The (211) face of G-phase MnAl12 was studied in r2SCAN, where its surface energy per unit area equals 1.21 J/m2.
Within r2SCAN, the (101) face of chromium(II) hydride (CrH2) (I4/mmm, #139) is found to have a surface energy per unit area of 0.67 J/m2.
Within r2SCAN, the (211) surface of DyGa3 (Pm-3m) is found to have a surface energy per unit area of 0.75 J/m2.
The (001) face of Ti5Ir6Zn (Immm, #71) (6.2 Å film) was studied in LDA (remark: doubtful: it includes the strain energy of another functional's geometry), where its surface energy per unit area equals 3.14 J/m2.
Within LDA, the (010) surface of HfFeB4 (Cmmm) (9.0 Å film) (remark: doubtful: it includes the strain energy of another functional's geometry) is found to have a surface energy per unit area of 3.41 J/m2.
The (001) face of Hf2ZrNi2 (C2/m, #12) (no spin) was studied in r2SCAN, where its surface energy per unit area equals 1.87 J/m2.
Within r2SCAN, the (11-3) surface of Sr2InSbO6 (P21/c) is found to have a surface energy per unit area of 1.38 J/m2.
The (11-22) face of LuSnSbO6 (P312, #149) was studied in r2SCAN, where its surface energy per unit area equals 1.35 J/m2.
Within PET-MAD-S 1.6 (machine-learned potential), the (11-20) surface of Na4CdAs2 (R-3m) (5.1 Å film) is found to have a surface energy per unit area of 0.35 J/m2.
Within MACE-MPA-0 (machine-learned potential), the (110) face of ZrTi2V2N5 (I4/mmm, #139) (8.5 Å film) is found to have a surface energy per unit area of 1.03 J/m2.
Within r2SCAN, the (111) surface of MgSc2S4 (Fd-3m) (ending in half a plane of Sc over Mg) is found to have a surface energy per unit area of 0.94 J/m2.
Within r2SCAN, the (100) surface of Fe6GaAl5 (Cmmm) is found to have a surface energy per unit area of 1.84 J/m2.